Calculated properties

GdOBr in P4/nmm | r2SCAN+rVV10 | bulk modulus 40 GPa
Zr8Ir5RhMn2 in No. 8 | HSE06 | net moment 0.42 μB/atom
Pb5Bi2Po2S6 in No. 164 | r2SCAN+rVV10 | mean Bader charge (Pb) 1.06 e | mean Bader charge (Bi) 0.82 e | mean Bader charge (Po) -0.33 e | mean Bader charge (S) -1.04 e
ordered GaP0.5As0.5 in No. 156 | MACE-MPA-0+D3(BJ) (machine-learned potential) | lowest optical phonon at the zone centre (negative if imaginary) 41.12 cm⁻¹
Sr6MnSc(BO3)6 in No. 2 | r2SCAN+U | free path beyond which half of the heat is carried at 300 K by the Boltzmann equation in r2SCAN+U 27.4 nm | share of the heat-carrying phonons' scattering that is by four-phonon collisions at 300 K by the Boltzmann equation in r2SCAN+U 5.2 %
ZrTe5 in bilayer form | r2SCAN+rVV10 (remark: this method failed a lab check: work of separation) | work of separation 0.256 J/m²
NbSi2 (10-11) grown on ScTe (10-10) | r2SCAN+rVV10 | work of separation 0.992 J/m² | shortest distance across 2.64 Å | contact potential 0.961 eV
NaIBr in No. 12 | r2SCAN+rVV10 | energy of formation -1.13 eV/atom
C26H26F2O2Ti in No. 5 | r2SCAN+rVV10 | energy of formation -0.25 eV/atom
Ba6IrO2 in No. 12, Sr replacing Ba (next to 3 O), 1 in every 18 substituted | PET-OMat-S (machine-learned potential) | substitution energy -0.10 eV
LaNbSi3 in No. 194 | r2SCAN | lattice constant a 6.223 Å | lattice constant c 5.831 Å
BiCuOSe in P4/nmm, F on O's site | r2SCAN with HSE06 band edges | transition level above valence band (+1/0) 1.13 eV | transition level below conduction band (+1/0) 0.00 eV
CoB in Pnma | r2SCAN + spin-orbit coupling (remark: The undoped crystal's own electrons and holes change the coefficient by 10 μV/K or more up to 10²¹ per cm³ at 300 K, up to 10²¹ at 600 K and up to 10²¹ at 900 K, and the second set's often at heavier doping and lower temperature too. Those values, of which some even have their sign reversed, hang on the overlap, and on giving electrons and holes the same relaxation time. r2SCAN can close a real gap. HSE06 gives these bands a gap of 0.11 eV) | undoped conductivity over relaxation time (a, 300 K) 9.7 ×10¹⁸ per Ω m s | undoped conductivity over relaxation time (a, 600 K) 23 ×10¹⁸ per Ω m s | undoped conductivity over relaxation time (a, 900 K) 40 ×10¹⁸ per Ω m s | undoped conductivity over relaxation time (b, 300 K) 9.6 ×10¹⁸ per Ω m s | undoped conductivity over relaxation time (b, 600 K) 21 ×10¹⁸ per Ω m s | undoped conductivity over relaxation time (b, 900 K) 33 ×10¹⁸ per Ω m s
HgS in No. 59, (100) slab, 8.4 Å thick film | r2SCAN | surface electron affinity 4.82 eV
coesite (SiO2) in C2/c, +2.4% biaxial strain in the (100) plane | r2SCAN+D3(BJ) | mean electronic relative permittivity 2.509 | long-wavelength refractive index (mean over directions) 1.584; vs measured: unstrained SiO2 (coesite, C2/c): refractive index 1.59 (at 589 nm, single listed index); unstrained SiO2 (α-quartz, P3121): electronic permittivity 2.4
BaYCuTe3 in No. 63 | r2SCAN+rVV10 | bulk over shear modulus 1.97 | longitudinal sound speed 3.42 km/s | transverse sound speed 1.88 km/s | mean sound speed 2.10 km/s | Debye temperature 199 K | minimum lattice thermal conductivity 0.41 W/(m K)
CeCm3(PO4)4 in No. 8 | r2SCAN+U | electrons per atom (filled shells, Ce 5d) 1.1 | band centre from the valence band top (filled shells, Ce 5d) -6.08 eV | electrons per atom (filled shells, Ce 4f) 1.2 | band centre from the valence band top (filled shells, Ce 4f) -0.29 eV | electrons per atom (filled shells, Cm 6d) 1.1 | band centre from the valence band top (filled shells, Cm 6d) -6.09 eV
Cu3(OH)2F4 in No. 14 | r2SCAN | site moments (O) 0.03 μB
ZrRh4Zn2In in No. 123 | r2SCAN | electrons per atom (filled shells, In 5s) 1.1 | band centre from the Fermi level (filled shells, In 5s) -6.68 eV | electrons per atom (filled shells, In 5p) 2.4 | band centre from the Fermi level (filled shells, In 5p) -3.72 eV
Hf3Co4Al in No. 166 | PET-OMat-S (machine-learned potential) | bulk modulus 154 GPa
In2Ga3AlAs6 in No. 1, C2-ordered, unlike-pair fraction 43% | HSE06 | theoretical band gap 1.14 eV
YbNi2 in No. 227 | r2SCAN | mean spins with what they induce (Ni) 0.31 μB
ferroelectric BaAl2O4, Al self-interstitial, at the chemical potential limit most favorable to the defect | r2SCAN with HSE06 band edges (remark: further charges may be stable) | formation energy with Fermi level at valence band top (charge +3) -9.57 eV | formation energy with Fermi level at valence band top (charge 0) 4.07 eV | formation energy with Fermi level at valence band top (charge -1) 9.92 eV
NaAg2Cl3 in Immm | SevenNet-l3i5 (machine-learned potential) | volume 24.5 Å³/atom